Within r²SCAN, quasi-harmonic to first order, Ti3Mo2C3N2 (P63/mmc) is found to have an α$_V$/3 at 300 K (r2SCAN) of 5.8 ppm/K, a mean α$_L$ (r²SCAN, 300–1000 K) of 7.3 ppm/K, a mode-averaged Grüneisen parameter at 300 K calculated with the r²SCAN functional of 1.81 and a constant-volume thermal pressure coefficient at 300 K from the r2SCAN functional of 5.38 MPa/K. La3Si6N11 (P4bm) was studied in r²SCAN, quasi-harmonic to first order, where its α$_V$/3 at 300 K (r2SCAN) equals 3.2 ppm/K, its mean α$_L$ (r²SCAN, 300–1000 K) equals 4.5 ppm/K, its mode-averaged Grüneisen parameter at 300 K calculated with the r²SCAN functional equals 0.74 and its constant-volume thermal pressure coefficient at 300 K from the r2SCAN functional equals 1.53 MPa/K.